HSE06+SOC run on NaBeAs (P63/mmc) finished: undoped thermopower S at 900 K with relaxation time inversely proportional to the DOS = 647 uV/K
HSE06+SOC run on BaAg2SnSe4 (I222) finished: undoped thermopower S at 600 K with relaxation time inversely proportional to the DOS = -264 uV/K, undoped thermopower S at 900 K with relaxation time inversely proportional to the DOS = -109 uV/K
r2SCAN+SOC run on orthorhombic HgCd₂SeS₂ (Cmc2₁) (remark: The undoped crystal's own electrons and holes change the coefficient by 10 μV/K or more up to 10¹⁸ per cm³ at 900 K, and the second set's often at heavier doping and lower temperature too. Those values hang on the gap, and on giving electrons and holes the same relaxation time. r2SCAN usually makes a gap too narrow. HSE06 gives these bands a gap of 1.34 eV) finished: undoped thermopower S at 600 K with relaxation time inversely proportional to the DOS = -672 uV/K, undoped thermopower S at 900 K with relaxation time inversely proportional to the DOS = -436 uV/K
r2SCAN+SOC run on tetragonal SrInAlTe₄ (P4/nbm) (remark: The undoped crystal's own electrons and holes change the coefficient by 10 μV/K or more up to 10¹⁸ per cm³ at 900 K, and the second set's often at heavier doping and lower temperature too. Those values hang on the gap, and on giving electrons and holes the same relaxation time. r2SCAN usually makes a gap too narrow. HSE06 gives these bands a gap of 1.27 eV) finished: undoped thermopower S at 600 K with relaxation time inversely proportional to the DOS = -819 uV/K, undoped thermopower S at 900 K with relaxation time inversely proportional to the DOS = -550 uV/K
HSE06+SOC run on MoN2 (P-6m2) finished: undoped thermopower S at 600 K with relaxation time inversely proportional to the DOS = 740 uV/K, undoped thermopower S at 900 K with relaxation time inversely proportional to the DOS = 509 uV/K
HSE06+SOC run on orthorhombic Ca₃SiO (Imma) finished: undoped thermopower S at 300 K with relaxation time inversely proportional to the DOS = -152 uV/K, undoped thermopower S at 600 K with relaxation time inversely proportional to the DOS = -93 uV/K, undoped thermopower S at 900 K with relaxation time inversely proportional to the DOS = -58 uV/K
HSE06+SOC run on monoclinic YAgSeS (P2₁) finished: undoped thermopower S at 900 K with relaxation time inversely proportional to the DOS = -129 uV/K
HSE06+SOC run on KTiPSe5 (C2/m) finished: undoped thermopower S at 900 K with relaxation time inversely proportional to the DOS = -360 uV/K
r2SCAN+SOC run on WTe2 (P-6m2) (remark: The undoped crystal's own electrons and holes change the coefficient by 10 μV/K or more up to 10¹⁹ per cm³ at 900 K, and the second set's often at heavier doping and lower temperature too. Those values hang on the gap, and on giving electrons and holes the same relaxation time. r2SCAN usually makes a gap too narrow) finished: undoped thermopower S at 600 K with relaxation time inversely proportional to the DOS = 425 uV/K, undoped thermopower S at 900 K with relaxation time inversely proportional to the DOS = 255 uV/K
r2SCAN+SOC run on triclinic ZnAl₂B₂₈ (P1) (remark: The undoped crystal's own electrons and holes change the coefficient by 10 μV/K or more up to 10¹⁹ per cm³ at 900 K, and the second set's often at heavier doping and lower temperature too. Those values hang on the gap, and on giving electrons and holes the same relaxation time. r2SCAN usually makes a gap too narrow. HSE06 gives these bands a gap of 1.27 eV) finished: undoped thermopower S at 600 K with relaxation time inversely proportional to the DOS = -110 uV/K, undoped thermopower S at 900 K with relaxation time inversely proportional to the DOS = -96 uV/K
HSE06+SOC run on tetragonal Al₂SiS (I-42d) finished: undoped thermopower S at 900 K with relaxation time inversely proportional to the DOS = -943 uV/K
HSE06+SOC run on orthorhombic NaCuZrS₃ (Cmcm) finished: undoped thermopower S at 900 K with relaxation time inversely proportional to the DOS = 268 uV/K